Calculated properties

Task: estimate the DFT-r2SCAN result for Si4O7S2 (space group No. 5).
Answer: unit cell volume (Z = 2) 428.7 Å³ and volume per atom 16.49 Å³